Calculations on NaGdGe2O6 (space group C2/c) with r²SCAN yield a nearest-neighbour bond length d(Ge–O) of 1.72 Å, a nearest-neighbour bond length d(Gd–O) of 2.20 Å and a nearest-neighbour bond length d(Na–O) of 2.41 Å.
With r²SCAN+rVV10, we obtain for C₁₄H₁₃PS (space group P2₁, #4) a nearest-neighbour bond length d(C–H) of 1.08 Å, a shortest C–C distance of 1.39 Å, a nearest-neighbour bond length d(C–P) of 1.80 Å and a nearest-neighbour bond length d(P–S) of 1.96 Å.
With r²SCAN, we obtain for RaMgPH (space group P3m1, #156) a nearest-neighbour bond length d(Mg–H) of 1.90 Å, a nearest-neighbour bond length d(Mg–P) of 2.61 Å and a nearest-neighbour bond length d(Ra–H) of 2.65 Å.
With r²SCAN+rVV10, we obtain for C₁₁H₁₂N₂O₃S (space group P-1, #2) a nearest-neighbour bond length d(H–N) of 1.02 Å, a nearest-neighbour bond length d(C–H) of 1.08 Å, a nearest-neighbour bond length d(C–O) of 1.23 Å, a nearest-neighbour bond length d(C–N) of 1.32 Å, a shortest C–C distance of 1.39 Å and a nearest-neighbour bond length d(C–S) of 1.75 Å.